Q: What does r2SCAN meta-GGA give for YScNiRu [F-43m]?
A: The real dielectric function ε_1(633 nm) is -2.9 and the ε_2 at 633 nm is 12.

Q: What does r2SCAN shifted to the HSE06 gap give for Bi2CdO6 [P321]?
A: The n(0) is 2.40, the electronic part of the relative permittivity (ε_el) is 5.76, the optical constant n at 589 nm is 2.52, the optical birefringence (λ → ∞) is 0.004, the Δn at 589 nm is 0.187 and the direct optical absorption onset E_onset at 1 μm⁻¹ is 1.21 eV.

Task: estimate the r2SCAN+rVV10 result for C14H24Si2 [C2/m].
Answer: m_h* (∥ c) 1.4 m0 and hole effective mass perpendicular to the bc plane 8.5 m0

Task: estimate the r2SCAN meta-GGA result for LaZn5Al7 [Imm2].
Answer: ⟨q_Bader⟩(La) 1.27 e, ⟨q_Bader⟩(Zn) -0.62 e and ⟨q_Bader⟩(Al) 0.26 e